First-principles data

[PBE0] m-hafnium oxide, Ti-Ba pair (TiHf–BaHf): binding energy ((Ba_Hf-Ti_Hf)²⁻ from Ba_Hf²⁻ + Ti_Hf⁰, positive means attraction) = 0.80 eV, binding energy ((Ba_Hf-Ti_Hf)³⁻ from Ba_Hf²⁻ + Ti_Hf⁻, positive means attraction) = 0.04 eV